Calculated properties

MACE-MPA-0 (machine-learned potential) run on AlRuCe2O6 [P4/mmm] finished: conventional cell volume = 115.7 Å³, number of formula units Z = 1
HSE06+D3(BJ) run on GaTeI [P-1] finished: unit cell volume = 198.0 Å³, number of formula units Z = 2
DFT (r2SCAN) run on Hf2TiN3 [I4/mmm] finished: volume of the unit cell = 132.4 Å³, number of atoms in the cell = 12
PET-OMat-S (machine-learned potential) run on ZnAuBa4 [P4/mmm] finished: cell volume V (6 atoms) = 258.8 Å³
PET-OMat-S (machine-learned potential) run on L12 Rh3Nb finished: unit cell volume = 59.25 Å³, number of atoms in the cell = 4
HSE06+D3 run on Bi2S3 [Pnma] finished: unit cell volume (Z = 4) = 472.6 Å³
DFT (r2SCAN) run on Zn3Pd [I4/mmm] finished: unit-cell volume = 221.8 Å³, number of atoms in the cell = 16
optB88-vdW run on Ni4GeSi3 [P21] finished: cell volume = 205.4 Å³, number of formula units Z = 2
r2SCAN+rVV10 run on InAc2La [P4/mmm] finished: volume of the unit cell = 142.6 Å³, number of formula units Z = 1, volume per atom = 35.66 Å³
DFT (PBEsol) run on LuBa2PO6 [Fm-3m] finished: volume of the unit cell = 496.9 Å³, number of atoms in the cell = 40
DFT (r2SCAN) run on Cu3Ta7O19 [P63/m] finished: volume of the conventional unit cell = 679.2 Å³, number of formula units Z = 2, volume per atom = 11.71 Å³
SevenNet-0 (machine-learned potential) run on SrPdCdCu [F-43m] finished: cell volume V (16 atoms) = 343.0 Å³, volume per atom = 21.44 Å³